Calculated properties

DFT-PBEsol run on K2CaMgAs2 in P-4m2, tetragonal finished: unit-cell volume (6 atoms) = 175.0 Å³